Formula	System	Method	Remark	Metastable (3+/2+) CTL above the VBM [eV]	Metastable (3+/2+) CTL below the CBM [eV]	Metastable (2+/+) CTL above the VBM [eV]	Metastable (2+/+) CTL below the CBM [eV]	Metastable (+/0) CTL above the VBM [eV]	Metastable (+/0) CTL below the CBM [eV]
m-HfO$_{2}$	S-Sr pair ($\mathrm{S_{O}}$–$\mathrm{Sr_{Hf}}$)	HSE	-	1.01	4.68	2.56	3.13	1.62	4.06
wurtzite GaN	Cd-P pair ($\mathrm{Cd_{Ga}}$–$\mathrm{P_{N}}$)	HSE	Cd_Ga–P_N can rearrange into a lower defect	0.92	2.28	0.03	3.16	0.37	2.83